Simulation summary

PET-OMAD-S (machine-learned potential) run on B1 gallium phosphide finished: total energy per atom referenced to the zinc-blende (B3) structure = 340.6 meV atom⁻¹